{"compound": "Hg3CdS4", "space_group": "I-42m, tetragonal", "system": "Hg(Cd), optimal growth conditions for forming the defect", "method": "r2SCAN+rVV10 with HSE06 band edges", "formation energy at the VBM for charge state +2 [eV]": 0.09, "formation energy at the VBM for charge state 0 [eV]": 0.06}
{"compound": "lonsdaleite Si", "system": "As(Si), optimal growth conditions for forming the defect", "method": "r2SCAN with HSE06 band edges", "formation energy at the VBM for charge state +1 [eV]": 0.03, "formation energy at the VBM for charge state 0 [eV]": 0.98}
{"compound": "Rb4Mg3H10", "space_group": "Cmce, orthorhombic", "system": "Al(Mg), lattice site 4a (0 0 0), host decomposition products as atomic reservoirs", "method": "r2SCAN with HSE06 band edges", "remark": "further charges may be stable", "formation energy at the VBM for charge state +1 [eV]": -2.29, "formation energy at the VBM for charge state -1 [eV]": 6.26}
{"compound": "Li7TaO6", "space_group": "R3, rhombohedral", "system": "O(i), optimal growth conditions for forming the defect", "method": "r2SCAN with HSE06 band edges", "formation energy at the VBM for charge state 0 [eV]": 2.08, "formation energy at the VBM for charge state -1 [eV]": 5.24, "formation energy at the VBM for charge state -2 [eV]": 8.59}
{"compound": "Sr5Ga6O14", "space_group": "P21/c, monoclinic", "system": "Li(Sr), Wyckoff 4e, fractional coordinates (0.16, 0.09, 0.47), defect formation energy minimized over allowed chemical potentials", "method": "r2SCAN with HSE06 band edges", "remark": "further charges may be stable", "formation energy at the VBM for charge state +1 [eV]": 1.18, "formation energy at the VBM for charge state 0 [eV]": 1.06, "formation energy at the VBM for charge state -1 [eV]": 2.41}
{"compound": "Cd2GeSiP4", "space_group": "I-4, tetragonal", "system": "Ge(Cd), 2a site at x = 0, y = 0, z = 0, growth conditions giving the lowest defect formation energy", "method": "r2SCAN with HSE06 band edges", "formation energy at the VBM for charge state +2 [eV]": -0.62, "formation energy at the VBM for charge state +1 [eV]": 0.23, "formation energy at the VBM for charge state 0 [eV]": 1.36, "formation energy at the VBM for charge state -1 [eV]": 3.58, "formation energy at the VBM for charge state -3 [eV]": 7.78, "formation energy at the VBM for charge state -4 [eV]": 10.11}
{"compound": "Rb2AgNbS4", "space_group": "Fddd, orthorhombic", "system": "Vac(Rb), optimal growth conditions for forming the defect", "method": "r2SCAN+rVV10 with HSE06 band edges", "remark": "further charges may be stable", "formation energy at the VBM for charge state 0 [eV]": 1.31, "formation energy at the VBM for charge state -1 [eV]": 2.00}
{"compound": "AgInTeS", "space_group": "Cc, monoclinic", "system": "Vac(In), optimal growth conditions for forming the defect", "method": "r2SCAN+rVV10 with HSE06 band edges", "remark": "further charges may be stable", "formation energy at the VBM for charge state +1 [eV]": 1.91, "formation energy at the VBM for charge state 0 [eV]": 2.28, "formation energy at the VBM for charge state -1 [eV]": 2.65, "formation energy at the VBM for charge state -2 [eV]": 3.44, "formation energy at the VBM for charge state -3 [eV]": 4.64}